DFT results

Mg4VO5 [I4/m], at 600 K; r2SCAN+U; median MFP of heat-carrying phonons: 25 nm; median speed of heat-carrying phonons: 5.4 km s⁻¹; median τ of heat-carrying phonons: 4.3 ps